[hybrid DFT (HSE06)] La8As2Sb2SeS3 in C2/m: ΔEf = -1.99 eV atom⁻¹
[DFT (r2SCAN)] Lu2Zn4HfO4S5 in C222: D_calc = 6.01 g/cm3, energy relative to competing phases = 66 meV per atom, E_coh per atom = 5.14 eV atom⁻¹